Computed values

At the HSE06 + SOC level, Nb3YS6 in P6_3/mcm, #193 shows a Seebeck coefficient along a at zero doping and T = 600 K of -12 μV K⁻¹ and a Seebeck coefficient along a at zero doping and T = 900 K of 39 μV K⁻¹.